{"formula": "UNa2Te2O10", "sg": "C2/m, #12", "xc": "r²SCAN", "average volume per atom [Å³ per atom]": 13.9}
{"formula": "Mg3TeSe2", "sg": "Cc, #9", "case": "self-trapped electron", "xc": "r2SCAN+rVV10", "remark": "no self-trapped carrier was found", "stabilisation energy of the self-trapped state [eV]": 0.00}